Within DD-r2SCANH, TiHfO4 in I41/a (on the lattice of TiGeO4) is found to have a calculated E<sub>g</sub> of 5.72 eV. Experimentally, TiHfO4 (orthorhombic, Pbcn) has an optical gap of 3.42 eV (film, annealed, indirect allowed transition, XPS Hf:Ti 0.38:0.62, optical absorption).

Within r2SCAN meta-GGA, Hf<sub>2</sub>ZrIr in P4/mmm, no. 123 is found to have a size of the Zr NMR quadrupolar coupling C<sub>Q</sub> of 20.2 MHz and a frequency of the uppermost Zr NQR line of 6.05 MHz.

CaYCuZn in F-43m, no. 216 was studied in HSE06 hybrid DFT (remark: without LO-TO splitting), where its top zone-centre optical mode equals 201 cm-1.

Within r2SCAN meta-GGA, Ni3Rh5 in Cmmm is found to have a largest atom-resolved magnetic moment of 1.01 Bohr magnetons, a magnetization of 0.67 T, an absolute value of the spin polarization at E<sub>F</sub> of 28 % and an energy change from FM to the most stable non-FM ordering of 48 meV per magnetic atom.

hexagonal WC (+1.5% biaxial strain in the (11-20) plane) was studied in r2SCAN meta-GGA, where its calculated E<sub>g</sub> equals 0.00 eV. Experimentally, unstrained WC (P-6m2) has a band gap of 0 eV (a metal, no gap).

Within r2SCAN with spin–orbit coupling, electron carriers in LaAsO<sub>4</sub> in I4<sub>1</sub>/a, no. 88 is found to have a maximum power factor divided by relaxation time at 300 K of 22 ×10¹⁰ W/(m K² s), a maximum power factor divided by relaxation time at 600 K of 34 ×10¹⁰ W/(m K² s) and a maximum power factor divided by relaxation time at 900 K of 34 ×10¹⁰ W/(m K² s).

Within r2SCAN with HSE06's opening, an a-SiO<sub>2</sub>/largely crystalline HfO<sub>2</sub> stack with a dipole layer of 50% In/50% Nd oxide (remark: a learned potential made the glass; 4f levels left out) is found to have a calculated bandgap (slab calculation) of 4.361 eV.

Within r2SCAN+rVV10, Ba<sub>3</sub>Mg<sub>2</sub>Bi<sub>4</sub> in C2/m, no. 12 is found to have a C<sub>46</sub> of 4.1 GPa.

Within r2SCAN meta-GGA, La<sub>2</sub>Ag<sub>6</sub>Zn<sub>3</sub> in P-62m, no. 189 is found to have a ρλ along the worst axis of 24.9 ×10⁻¹⁶ Ω m².

Within r2SCAN+rVV10, melt-quenched amorphous Si<sub>0.6</sub>Al<sub>0.4</sub>O<sub>1.668</sub>N<sub>0.088</sub> (remark: a learned potential made the glass) is found to have a k<sub>min</sub>(300 K) in the Cahill-Pohl model of 1.2 W/m-K, a Cahill-Pohl minimum thermal conductivity at high temperature of 1.4 W/m-K, a longitudinal wave velocity of 6.53 km/s and a transverse sound speed c<sub>T</sub> of 3.78 km/s.

Interstitial H in ZnTi(BO3)2 in P21/c (in the growth that favours it most) was studied in r2SCAN with HSE06 band edges (remark: further charges may be stable), where its formation energy with the Fermi level at midgap equals 0.00 eV.

Y<sub>3</sub>CoO<sub>6</sub> in Cmc2<sub>1</sub>, no. 36 was studied in r2SCAN meta-GGA, where its phonon mean free path at 50% cumulative lattice thermal conductivity at 300 K (BTE, r2SCAN) equals 32.4 nm and its relative weight of four-phonon processes in the scattering of heat-conducting phonons at 300 K (r2SCAN Boltzmann transport) equals 6.1 %.

Within r2SCAN meta-GGA, La<sub>6</sub>Pt<sub>13</sub>Zn<sub>4</sub> in Im-3m, no. 229 is found to have an average Bader volume of La of 20.0 Å³, an average Bader volume of Pt of 21.9 Å³ and an average Bader volume of Zn of 13.7 Å³.

Co4Nb2O9 in P-3c1 was studied in r2SCAN+U, where its rms displacement of Co along c at 298 K equals 0.088 Å, its 298 K rms displacement ⟨u_⊥c²⟩^(1/2) of cobalt atoms equals 0.072 Å, its rms displacement of Nb along c at 298 K equals 0.062 Å, its 298 K rms displacement ⟨u_⊥c²⟩^(1/2) of niobium atoms equals 0.070 Å, its rms displacement of O along c at 298 K equals 0.089 Å and its 298 K rms displacement ⟨u_⊥c²⟩^(1/2) of oxygen atoms equals 0.079 Å.

Within HSE06+D3, a two-dimensional (2D) nanosheet of Sc<sub>2</sub>Se<sub>3</sub> (two layers, turned 180°, Se over a deeper Se) is found to have a valence band maximum below the vacuum level of 6.97 eV.

ScGaAl<sub>2</sub>N<sub>4</sub> in Pmm2, no. 25 was studied in DFT (PBEsol), where its V/N equals 11.6 Å^3/atom.